U₂Cu₄As₅ (I4/mmm, No. 139) / PBEsol+D3(BJ) / unit cell volume 354.1 Å³ / number of atoms in the cell 22
LiBiO₃ (C2/c, No. 15) / MACE-MPA-0 (machine-learned potential) / unit cell volume 562.2 Å³ / number of formula units Z 8 / volume per atom 14.05 Å³
LaY₄Cd (P4/mmm, No. 123) / r2SCAN / unit cell volume (Z = 1) 190.6 Å³
K₃Ag₃P₂ (R-3m, No. 166) / r2SCAN+rVV10 / unit cell volume (hexagonal axes) 617.0 Å³ / number of atoms in the cell 24
Pb2ZrNbO6 (P4/mmm) / PBEsol / unit cell volume 136.3 Å³ / number of formula units Z 1
PbZn₃S₄ (R3m, No. 160) / PBEsol / unit cell volume (hexagonal axes, Z = 3) 530.9 Å³
alpha-Sn (Fd-3m) / WC / unit cell volume (8 atoms) 283.8 Å³
Ta2WCo9 (R3m) / MACE-MPA-0 (machine-learned potential) / unit cell volume (hexagonal axes, Z = 3) 431.8 Å³ / volume per atom 11.99 Å³
YAgO₂ (I4₁/amd, No. 141) / r2SCAN / unit cell volume (Z = 4) 229.6 Å³
ZrAgInAl (Pmmm, No. 47) / optB88-vdW / unit cell volume 78.03 Å³ / number of atoms in the cell 4
Ca3HgSn2As2Se2 (P-3m1) / r2SCAN+rVV10 / unit cell volume (Z = 1) 270.3 Å³
Ba₃W₂O₉ (R-3m, No. 166) / LDA / unit cell volume (hexagonal axes) 569.0 Å³ / number of formula units Z 3 / volume per atom 13.55 Å³
PbNbSe2 (P63/mmc) / r2SCAN+rVV10 / unit cell volume (8 atoms) 194.1 Å³
BaAl2TiO6 (P4/mmm) / PBEsol / unit cell volume (10 atoms) 102.1 Å³
GaAl2P2N (Imm2) / PET-OMAD-S+D3(BJ) (machine-learned potential) / unit cell volume (Z = 2) 195.8 Å³ / volume per atom 16.32 Å³
Cs₆Cr₅S₈ (I4mm, No. 107) / r2SCAN / unit cell volume 1153 Å³ / number of formula units Z 2 / volume per atom 30.34 Å³